{"formula": "manganese monosulfide", "sg": "P6_3/mmc, hexagonal", "xc": "r²SCAN+rVV10", "unit-cell volume [Å³]": 67.12, "number of formula units Z": 2}
{"formula": "gallium aluminum phosphide Ga2AlP3", "sg": "P3m1, trigonal", "xc": "r²SCAN", "unit-cell volume [Å³]": 123.4, "number of atoms in the cell": 6}
{"formula": "titanium oxide Ti6O", "sg": "P-31m, trigonal", "xc": "r²SCAN", "unit-cell volume (7 atoms) [Å³]": 106.6, "volume per atom [Å³]": 15.23}
{"formula": "C15H18N2O4S", "sg": "P-1", "xc": "r²SCAN+rVV10", "unit-cell volume [Å³]": 725.6, "number of atoms in the cell": 80}
{"formula": "InY4Zn2Al intermetallic", "sg": "R-3m, rhombohedral", "xc": "HSE06", "unit-cell volume (hexagonal axes) [Å³]": 577.2, "number of formula units Z": 3}
{"formula": "aluminum titanium nitride AlTi3N5", "sg": "Cm, monoclinic", "xc": "r²SCAN", "unit-cell volume [Å³]": 190.8, "number of formula units Z": 2}
{"formula": "Rh2HfGa intermetallic", "sg": "Fm-3m, cubic", "xc": "r²SCAN", "unit-cell volume (16 atoms) [Å³]": 245.3}
{"formula": "CuInBi intermetallic", "sg": "P6_3mc, hexagonal", "xc": "AM05", "unit-cell volume [Å³]": 140.1, "number of atoms in the cell": 6}
{"formula": "Ag2Zn2GeSiTe6", "sg": "P1, triclinic", "xc": "r²SCAN", "unit-cell volume [Å³]": 358.6, "number of atoms in the cell": 12}
{"formula": "Au2P3", "sg": "C2/m", "xc": "PET-OMat-S (machine-learned potential)", "unit-cell volume [Å³]": 387.3, "number of formula units Z": 4}
{"formula": "ferrous fluoride", "sg": "P4_2/mnm, tetragonal", "xc": "PBE+U", "unit-cell volume (6 atoms) [Å³]": 76.67, "volume per atom [Å³]": 12.78}
{"formula": "Si2GeSn", "sg": "R3m, rhombohedral", "xc": "PW91", "unit-cell volume (hexagonal axes) [Å³]": 302.7, "number of formula units Z": 3}
{"formula": "Al7PAs6", "sg": "R3m, rhombohedral", "xc": "PBE", "unit-cell volume (hexagonal axes) [Å³]": 970.4, "number of atoms in the cell": 42}
{"formula": "zirconium nitride Zr8N5", "sg": "P-4m2, tetragonal", "xc": "r²SCAN", "unit-cell volume (Z = 1) [Å³]": 194.6, "volume per atom [Å³]": 14.97}
{"formula": "tantalum iridium silicide TaIrSi", "sg": "F-43m, cubic", "xc": "PET-OMat-S (machine-learned potential)", "unit-cell volume [Å³]": 210.9, "number of atoms in the cell": 12}
{"formula": "titanium niobium boride Ti3NbB4", "sg": "R-3m, rhombohedral", "xc": "PBEsol", "unit-cell volume (hexagonal axes) [Å³]": 275.5, "number of atoms in the cell": 24}
{"formula": "Mg4WTe3O16", "sg": "C2, monoclinic", "xc": "PBEsol", "unit-cell volume [Å³]": 530.6, "number of atoms in the cell": 48, "volume per atom [Å³]": 11.05}
{"formula": "B2 nickel monoaluminide", "xc": "SevenNet-0 (machine-learned potential)", "unit-cell volume [Å³]": 24.04, "number of formula units Z": 1}
{"formula": "gold antimonide Au8Sb", "sg": "I4/mmm, tetragonal", "xc": "r²SCAN", "unit-cell volume [Å³]": 330.4, "number of atoms in the cell": 18}
{"formula": "Cd3ZnS3Se", "sg": "Pm", "xc": "Stillinger-Weber (force field)", "unit-cell volume [Å³]": 193.8, "number of formula units Z": 1}
{"formula": "Zn4S2SeTe", "sg": "P3m1, trigonal", "xc": "PBEsol", "unit-cell volume (8 atoms) [Å³]": 176.4}
{"formula": "rhenium carbide Re3C", "sg": "Cmcm, orthorhombic", "xc": "r²SCAN", "unit-cell volume (Z = 4) [Å³]": 196.9}
{"formula": "InGaAsSb", "sg": "P3m1, trigonal", "xc": "vdW-DF2", "unit-cell volume (4 atoms) [Å³]": 132.6, "volume per atom [Å³]": 33.15}
{"formula": "Zn3Co intermetallic", "sg": "I4/mmm, tetragonal", "xc": "PBEsol", "unit-cell volume [Å³]": 98.42, "number of atoms in the cell": 8}